Calculated properties

MACE-MPA-0 (machine-learned potential) gives Ag6TeSe5 (space group P3m1) a cell volume V of 324.2 Å³ and a number of atoms in the cell of 12. r2SCAN+rVV10 predicts that HgSb2 (space group P-3m1) has a cell volume V (3 atoms) of 85.77 Å³. DFT-PBEsol predicts that Pt₄S₄SeTe₃ (space group R3m) has a cell volume V (hexagonal axes) of 863.1 Å³, a number of formula units Z of 3 and a volume per atom of 23.97 Å³. DFT (r2SCAN) predicts that intermetallic Ti₄NbIn₃ (space group Cmmm) has a cell volume V of 295.0 Å³, a number of atoms in the cell of 16 and a volume per atom of 18.44 Å³. r2SCAN+rVV10 predicts that Tl2Sr2SnS4 (space group P-3m1) has a cell volume V (9 atoms) of 249.5 Å³. PET-OMat-S+D3(BJ) (machine-learned potential) gives InGa2Sb3 (space group P3m1) a cell volume V (Z = 1) of 185.2 Å³. PET-OMat-S (machine-learned potential) gives the aluminum germanide Al₃Ge₂ (space group P4/mbm) a cell volume V (Z = 2) of 182.2 Å³. PET-OMat-S (machine-learned potential) predicts that the cadmium zinc arsenide CdZn₅As₄ (space group P4̄2m) has a cell volume V of 222.2 Å³, a number of atoms in the cell of 10 and a volume per atom of 22.22 Å³.